DFT results

zinc-blende InP (space group F-43m), Be on In's site next to a vacancy of P by hybrid DFT (HSE06) => metastable transition level ε(+2/+1) measured from the VBM 0.79 eV, metastable transition level ε(+2/+1) measured down from the CBM 0.56 eV, metastable transition level ε(+1/0) measured from the VBM 0.31 eV, metastable transition level ε(+1/0) measured down from the CBM 1.04 eV